With r2SCAN+U, we obtain for tetragonal ZnMnSnO₄ (zinc manganese tin oxide) (P4₁22) (600 K) a phonon frequency at which cumulative κ_lat reaches 50% of the total of 48 cm-1 and a phonon frequency at which cumulative κ_lat reaches 90% of the total of 98 cm-1.
Calculations on Pd4CuIn (C2/m) with GGA-PBEsol yield a mean atomic volume of 15 Å³ per atom.
Calculations on Sr2TaNb4O9 (P4/mmm) with r²SCAN yield an elastic constant C11 of 444 GPa, an elastic constant C12 of 95.0 GPa, an elastic constant C13 of 97.0 GPa, an elastic constant C33 of 338 GPa, an elastic constant C44 of 80.5 GPa and an elastic constant C66 of 105 GPa.
Calculations on rhombohedral Mg₂Cu₃P (magnesium copper phosphide) (R3̄m) with GGA-PBEsol yield a formation energy of -0.2 eV atom⁻¹.
With HSE, we obtain for the Cl_O–Hf_Zr complex in baddeleyite (ZrO₂) (remark: Cl_O–Hf_Zr(+3) has rearranged away from the named sites; the host may rearrange around Cl_O–Hf_Zr(+3)) a magnetic moment (q = +3) of 0 Bohr magnetons.
With r²SCAN, we obtain for cubic Ni₃CuN (nickel copper nitride) (Pm3̄m) a shear modulus of elasticity of 81 GPa and an E of 216 GPa.
With r2SCAN+rVV10, we obtain for CaHBr (P4/nmm) an average Bader volume of Ca of 13.4 Å^3, an average Bader volume of H of 10.4 Å^3 and an average Bader volume of Br of 34.1 Å^3.
With r²SCAN, we obtain for trigonal K₃Ag(SO₄)₂ (P3̄m1) a minimum sulfur–oxygen bond distance d_min of 1.46 Å, a minimum silver–oxygen bond distance d_min of 2.45 Å and a minimum potassium–oxygen bond distance d_min of 2.60 Å.
With r2SCAN+rVV10 with HSE06 band edges, we obtain for I4₁/amd HfSiO₄(110) with a P4/nmm BiOI(001) overlayer a valence-band edge of BiOI above that of HfSiO₄ of 2.61 eV.
Calculations on TiNbIn2 (P4/mmm) with r²SCAN yield a magnetization M of 0.0 Bohr magnetons per atom.
Calculations on monoclinic Mg₁₂In₅Ga₂ intermetallic (C2/m) with r²SCAN yield a mean Bader charge on magnesium atoms of 1.24 e, a mean Bader charge on indium atoms of -1.82 e and a mean Bader charge on gallium atoms of -2.88 e.
Calculations on Te₀.₄₁Se₀.₂₈Ge₀.₂₅Si₀.₀₆ glass with r2SCAN+rVV10 (remark: a learned potential made the glass; this method failed its lab check; its conductivities tend to be low) yield a κ_AF at 300 K of 0.126 W/(m·K) and a thermal diffusivity α at 300 K of 0.105 mm²/s.
With GGA-PBEsol, we obtain for TiPtNiGa (F-43m) a formation energy of -0.7 eV atom⁻¹.
With r2SCAN+rVV10, we obtain for tetragonal Ti₂Bi intermetallic (I4/mmm) a volumetric mass density of 8.26 g/cc, a formation energy with respect to competing phases of 21 meV/atom, a cohesive energy (E_coh) of 4.37 eV atom⁻¹ and a density of states at the Fermi level of 0.48 per eV per atom.
Calculations on trigonal LaMgPt₂Ga₂ intermetallic (P3̄m1) with r²SCAN yield a density of electronic states at ε_F of 0.58 per eV per atom.
Calculations on a W_V center in monoclinic Sr₂V₂O₇ (strontium vanadium oxide) (C2/m) (defect formation energy minimized over growth conditions) with r2SCAN with HSE06 band edges yield a formation energy E_f of the defect with charge 0 for a Fermi level at the top of the valence band of 2.22 eV.